HSE06 gives Ni2AuIn in P4/mmm a unit cell volume (Z = 1) of 57.52 Å³.